DFT results

Task: estimate the DFT-r2SCAN result for Fe2VAl (space group F-43m).
Answer: volume of the unit cell 205.3 Å³ and number of formula units Z 4

Q: What does DFT-HSE06 give for BeZnSi2N4 (space group I-4)?
A: The volume of the unit cell is 148.2 Å³, the number of atoms in the cell is 16 and the volume per atom is 9.260 Å³.